DFT results

tetragonal LaPdCuSn2 [#129]; r²SCAN; d_NN(Cu–Sn) 2.55 Å; d_NN(Pd–Sn) 2.67 Å; d_NN(La–Sn) 3.45 Å
half-Heusler TbNiSb [#216]; HSE06; 300 K intrinsic carrier concentration 4e+15 cm⁻³; 600 K intrinsic carrier concentration 1e+18 cm⁻³; 900 K intrinsic carrier concentration 8.3e+18 cm⁻³
orthorhombic NaGaCl2F2 [#63]; r²SCAN; principal component of the electric field gradient at the sodium site -1.19 ×10²¹ V/m²; EFG asymmetry parameter η at the Na site 0.43; modulus of the sodium nuclear quadrupole coupling e²Qq/h 2.98 MHz; max. NQR freq. (Na) 1.54 MHz; principal component of the electric field gradient at the gallium site -2.81 ×10²¹ V/m²; EFG asymmetry parameter η at the Ga site 0.79
amorphous Mg0.9Al0.1O1.05 on monolayer MoS2; dielectric-dependent PBE0 (remark: a learned potential made the glass; this method failed its lab check); theoretical E_g (insulator) 5.724 eV
MgSc2S4 [Fd-3m], Co on Mg's site; r²SCAN with HSE06 band edges; ZPL energy for electron capture by the +1 charge state 2.31 eV; lattice reorganization energy λ (e⁻ capture, initial q = +1) 0.37 eV; mean phonon energy of the q → q − 1 electron-capture transition with q = +1 40 meV; emission peak energy for radiative electron capture in charge state +1 1.95 eV
Sn2(BF4)F3 [Pnma], (100) surface, ending in 2 F over SnB, F, 2 F, F and F, from the bulk band edges; r²SCAN+rVV10; E_vac − E_CBM 2.63 eV
silicon, In–Cr complex (In_Si–Cr_i); HSE06; association energy (Fermi level at the valence band maximum, energy released on pairing) 0.75 eV; association energy (Fermi level in the middle of the gap, energy released on pairing) 0.55 eV; association energy (Fermi level at the conduction band minimum, energy released on pairing) 0.55 eV; association energy (neutral defects, energy released on pairing) 1.55 eV
cubic YB6(111) on a tetragonal CuAl2(110) substrate; r²SCAN+rVV10; ideal work of separation (W_sep) 1.94 J/m^2; shortest interatomic distance across the interface 2.16 Å; interfacial contact potential -0.14 eV
orthorhombic NbCuSn [#62]; r²SCAN; modulus of the copper nuclear quadrupole coupling e²Qq/h 16.7 MHz; max. NQR freq. (Cu) 8.70 MHz; principal component of the electric field gradient at the tin site 9.35 ×10²¹ V/m²; EFG asymmetry parameter η at the Sn site 0.47
cubic TiRhIrGa [#216]; r²SCAN; magnetic moment 0.22 Bohr magnetons per atom
orthorhombic LaPd5Si2 [#71]; r²SCAN; stiffness coefficient c11 188 GPa; stiffness coefficient c12 107 GPa; stiffness coefficient c13 111 GPa; stiffness coefficient c22 273 GPa; stiffness coefficient c23 98.6 GPa; stiffness coefficient c33 201 GPa
spinel ZnGa2O4 [Fd-3m]; RPBE; formation energy from the elements -1.60 eV per atom